Simulation summary

r2SCAN shifted to the HSE06 gap gives PbYbF5 (C2/c, no. 15) an index of refraction at 589 nm for light polarized 42° from the c-axis of 1.61, a refractive index at 589 nm for light polarized at 46° to a of 1.63 and a refractive index for 589 nm light polarised parallel to the b-axis of 1.63.

r2SCAN+U shifted to the HSE06 gap gives PbCo2F8 (I-42m, no. 121) an ordinary index no at 589 nm (E ⊥ c) of 1.81 and a refractive index along the c axis at 589 nm of 1.85.

r2SCAN+rVV10 shifted to the HSE06 gap predicts that γ-CsPbCl3 has a refractive index n along [100] at λ = 589 nm of 1.98, a refractive index for 589 nm light polarised parallel to the b-axis of 2.00 and a refractive index along the c axis at 589 nm of 1.97.

r2SCAN+rVV10 shifted to the HSE06 gap predicts that KLiTcBr6 (P-31c) has an ordinary index no at 589 nm (E ⊥ c) of 2.14 and a refractive index along the c axis at 589 nm of 2.08.

r2SCAN+rVV10 shifted to the HSE06 gap gives Cs2TiSe2S (P-1, no. 2) a refractive index at 589 nm for light polarized at 9° to a of 2.03, a refractive index at 589 nm in a direction 34° from the b axis of 2.31 and a refractive index (589 nm, nearly ⊥ ab plane) of 2.35.

r2SCAN+rVV10 shifted to the HSE06 gap predicts that Rb2AuNbS4 (Fddd, no. 70) has a refractive index n along [100] at λ = 589 nm of 2.59, a refractive index for 589 nm light polarised parallel to the b-axis of 2.47 and a refractive index along the c axis at 589 nm of 2.42.

r2SCAN+rVV10 shifted to the HSE06 gap predicts that ordered Hg0.5Zn0.5Te (Cm, no. 8) has an index of refraction for 589 nm light polarized perpendicular to the bc-plane of 3.49, a refractive index for 589 nm light polarised parallel to the b-axis of 3.58 and a refractive index along the c axis at 589 nm of 3.58.

r2SCAN shifted to the HSE06 gap gives Hf2(PO4)2(SeO4) (Cc, no. 9) a refractive index n for 589 nm light polarised nearly normal to the b–c plane of 1.65, a refractive index for 589 nm light polarised parallel to the b-axis of 1.66 and an index of refraction at 589 nm for light polarized 7° from the c-axis of 1.67.

r2SCAN+U+rVV10 shifted to the HSE06 gap predicts that PbMnI4 (C2/m, no. 12) has a refractive index n for 589 nm light polarised nearly normal to the b–c plane of 2.40, a refractive index for 589 nm light polarised parallel to the b-axis of 2.49 and an index of refraction at 589 nm for light polarized 9° from the c-axis of 2.59.

r2SCAN+U shifted to the HSE06 gap gives Li4FeCr3O8 (C2/m, no. 12) an index of refraction for 589 nm light polarized perpendicular to the bc-plane of 1.98, a refractive index for 589 nm light polarised parallel to the b-axis of 2.17 and a refractive index along the c axis at 589 nm of 2.18.

r2SCAN+U shifted to the HSE06 gap gives BiNiCrO5 (P-1, no. 2) a refractive index at 589 nm in a direction 19° from the b axis of 2.44, a refractive index n for 589 nm light polarised nearly normal to the b–c plane of 2.48 and an index of refraction at 589 nm for light polarized 5° from the c-axis of 2.83.

r2SCAN+U+rVV10 shifted to the HSE06 gap gives MgVCl4 (P2/m, no. 10) a refractive index along the c axis at 589 nm of 1.77, a refractive index n along [100] at λ = 589 nm of 1.81 and a refractive index for 589 nm light polarised parallel to the b-axis of 1.82.

r2SCAN shifted to the HSE06 gap predicts that NaCuPS4 (I4/mcm, no. 140) has an ordinary index no at 589 nm (E ⊥ c) of 0.97 and a refractive index along the c axis at 589 nm of 1.13.

r2SCAN+rVV10 shifted to the HSE06 gap predicts that C8H24N7Ta (C2/m, no. 12) has a refractive index for 589 nm light polarised parallel to the b-axis of 1.77, a refractive index at 589 nm for light polarized at 16° to a of 1.82 and an index of refraction at 589 nm for light polarized 36° from the c-axis of 1.97.

r2SCAN+U shifted to the HSE06 gap gives Mg3Mn4O7 (Immm, no. 71) a refractive index n along [100] at λ = 589 nm of 1.97, a refractive index for 589 nm light polarised parallel to the b-axis of 1.98 and a refractive index along the c axis at 589 nm of 1.98.

r2SCAN+rVV10 shifted to the HSE06 gap predicts that Tl2InP2S7 (C2/m, no. 12) has a refractive index at 589 nm for light polarized at 15° to a of 2.54, an index of refraction at 589 nm for light polarized 34° from the c-axis of 2.65 and a refractive index for 589 nm light polarised parallel to the b-axis of 2.70.